First-principles data

When LaPS4 (#82) is calculated with HSE06@PBE, the theoretical smallest direct gap is 3.008 eV.
When Zn3GeO4 (R3m) is calculated with DFT (LDA), the theoretical smallest direct gap is 0.755 eV.